Simulation summary

According to revPBE, CaY (space group Pm-3m, cubic) has a N(E) within ~0.2 eV of E_F of 1.670 states/eV per atom and an average v_F of 2.330 10⁵ m/s.
According to LDA, Li3Au (space group Fm-3m) (+3% uniaxial strain along [001]) has a N(E) within ~0.2 eV of E_F of 0.324 states/eV per atom, an average v_F of 7.375 10⁵ m/s, an E_strained − E_unstrained of 0.067 meV/atom and an axial stress under uniaxial loading (tensile positive) of 0.021 GPa.
According to r2SCAN+D3(BJ), a nanosheet of GaCBr (bilayer, parallel stacking, Br over Ga) (remark: doubtful) has a N(E) within ~0.2 eV of E_F of 0.126 states/eV per atom.
According to LAK, A15 V3Ir (space group Pm-3n, cubic) has a N(E) within ~0.2 eV of E_F of 0.527 states/eV per atom.
According to r²SCAN, VAl3 (space group I4/mmm) (on the lattice of AgAl3) (remark: doubtful) has a N(E) within ~0.2 eV of E_F of 0.215 states/eV per atom.
At the LDA level, Cr3Sn (space group Pm-3n, cubic) shows a N(E) within ~0.2 eV of E_F of 0.891 states/eV per atom.
At the LDA (VWN) level, CaF2-type CoSi2 shows a N(E) within ~0.2 eV of E_F of 0.339 states/eV per atom and an average v_F of 7.546 10⁵ m/s.
According to LDA, a sheet of TiSe2 (two layers, parallel, Se over a deeper Se) has a N(E) within ~0.2 eV of E_F of 0.295 states/eV per atom and an interlayer binding energy of the bilayer of 0.290 J/m^2.
At the r2SCAN+SOC level, Pd2AuSbSn (space group P3m1, trigonal) shows a N(E) within ~0.2 eV of E_F of 0.372 states/eV per atom.
According to revPBE, rock-salt TaC (space group Fm-3m) has a N(E) within ~0.2 eV of E_F of 0.311 states/eV per atom and an average v_F of 9.672 10⁵ m/s.
At the rSCAN level, L12 ScGa3 shows a N(E) within ~0.2 eV of E_F of 0.416 states/eV per atom.
At the r²SCAN level, TiWHfC (space group P-6m2, hexagonal) shows a N(E) within ~0.2 eV of E_F of 0.798 states/eV per atom.
According to GGA-PBEsol, LaAl (space group Cmcm, orthorhombic) (keeping the LaGa lattice) has a N(E) within ~0.2 eV of E_F of 1.025 states/eV per atom, an average v_F of 2.504 10⁵ m/s, an orientationally averaged unscreened plasma frequency of 2.901 eV and a directionally averaged resistivity–mean free path product of 20.27 10⁻¹⁶ Ω m².
At the rSCAN level, NbMoIrAg (space group Pmm2, orthorhombic) shows a N(E) within ~0.2 eV of E_F of 0.726 states/eV per atom.
According to AM05, B2 MgY (space group Pm-3m, cubic) has a N(E) within ~0.2 eV of E_F of 1.264 states/eV per atom, an average v_F of 3.060 10⁵ m/s, an orientationally averaged unscreened plasma frequency of 3.847 eV and a directionally averaged resistivity–mean free path product of 11.14 10⁻¹⁶ Ω m².
According to GGA-PBEsol, AlB2-type NbB2 (space group P6/mmm) has a N(E) within ~0.2 eV of E_F of 0.331 states/eV per atom, an average v_F of 8.339 10⁵ m/s, an orientationally averaged unscreened plasma frequency of 8.497 eV, a bare in-plane plasma frequency ω_p,ab of 8.357 eV, a bare c-axis plasma frequency ω_p,c of 8.770 eV and a directionally averaged resistivity–mean free path product of 6.070 10⁻¹⁶ Ω m².
According to r²SCAN, NaTl-type LiZn has a N(E) within ~0.2 eV of E_F of 0.288 states/eV per atom, an average v_F of 10.75 10⁵ m/s, an orientationally averaged unscreened plasma frequency of 8.158 eV and a directionally averaged resistivity–mean free path product of 8.374 10⁻¹⁶ Ω m².
According to GGA-PBE, NaTiS2 (space group R-3m) has a N(E) within ~0.2 eV of E_F of 0.663 states/eV per atom and an average v_F of 2.933 10⁵ m/s.
At the GGA-PBE level, NbCo2Al (space group P4/mmm, tetragonal) shows a N(E) within ~0.2 eV of E_F of 0.712 states/eV per atom and an average v_F of 3.896 10⁵ m/s.
At the GGA-PBEsol level, CsCl-type LiAg (space group Pm-3m) shows a N(E) within ~0.2 eV of E_F of 0.292 states/eV per atom, a polycrystalline shear modulus in the Voigt-Reuss-Hill approximation of 14.83 GPa, a Hill-averaged Young's modulus of 40.50 GPa, a c11 of 54.45 GPa, a c12 of 48.01 GPa and a c44 of 35.47 GPa.
At the r²SCAN level, L12-ordered CrPt3 shows a N(E) within ~0.2 eV of E_F of 1.247 states/eV per atom, a spin polarization P close to the Fermi level of 50.64 % and a largest single-site spin moment (m_max) of 3.087 μ_B. In experiments on it, the ordered moment is 2.22 μB (for Cr, 300 K, ordered alloy).
At the GGA-PBE level, Zr2Ni (space group I4/mcm, tetragonal) (1.5 GPa) shows a N(E) within ~0.2 eV of E_F of 1.070 states/eV per atom.
According to LDA, the (010) surface of Ni2AuAg (space group C2/m) (4.2 Å film) has a N(E) within ~0.2 eV of E_F of 1.348 states/eV per atom, a spin polarization P close to the Fermi level of -69.59 % and a largest single-site spin moment (m_max) of 0.745 μ_B.
According to GGA-PBEsol, FeB-type TiSi (space group Pnma, orthorhombic) has a N(E) within ~0.2 eV of E_F of 0.297 states/eV per atom, a polycrystalline shear modulus in the Voigt-Reuss-Hill approximation of 104.9 GPa, a Hill-averaged Young's modulus of 257.0 GPa, a polycrystalline Poisson's ratio ν (Hill average) of 0.225, a longitudinal acoustic velocity (polycrystalline average) of 8.247 km/s and a transverse elastic wave velocity in the polycrystal of 4.914 km/s. Measurements on it find a Young's modulus of 214.84 GPa.